First-principles data

compound; space group; method; result
ordered Sr0.25Ca0.75Cu; P3m1, #156; SevenNet-l3i5 (machine-learned potential); unit cell volume (8 atoms) 227.1 Å³
Nb6In3C4; P-6m2, #187; r²SCAN; "unit cell volume (Z = 1) 196.2 Å³; volume per atom 15.09 Å³"
Sr2SnS4; Ama2, #40; GGA-PBEsol; "unit cell volume 734.7 Å³; number of atoms in the cell 28; volume per atom 26.24 Å³"
Nb2Mn3Pt4; C2/m; r²SCAN; "unit cell volume 276.3 Å³; number of atoms in the cell 18; volume per atom 15.35 Å³"
AlGaP2; P-4m2, #115; PBEsol+D3(BJ); "unit cell volume 80.20 Å³; number of formula units Z 1; volume per atom 20.05 Å³"
ordered Hg0.75Zn0.25S0.5Se0.5; P3m1, #156; GGA-PBEsol; "unit cell volume 204.5 Å³; number of atoms in the cell 8; volume per atom 25.57 Å³"
Ba2HfS2Se2; I4/mmm, #139; GGA-PBEsol; unit cell volume (Z = 2) 389.7 Å³
CsRh2As2; I4/mmm, #139; r2SCAN+rVV10; "unit cell volume 234.5 Å³; number of atoms in the cell 10; volume per atom 23.45 Å³"